First-principles data

1. Sc6C2Sb3 (space group I4/mmm, no. 139): r2SCAN permittivity at 633 nm (ε1) 11, permittivity at 633 nm (ε2) 11
2. Mg2RhZn (space group Pm, no. 6): r2SCAN permittivity at 633 nm (ε1) -2.6, permittivity at 633 nm (ε2) 15
3. V6IrSi (space group Pm-3): r2SCAN permittivity at 633 nm (ε1) -8.8, permittivity at 633 nm (ε2) 34
4. Ti4ZnC2Bi (space group P-6m2, no. 187): r2SCAN permittivity at 633 nm (ε1) -1.2, permittivity at 633 nm (ε2) 17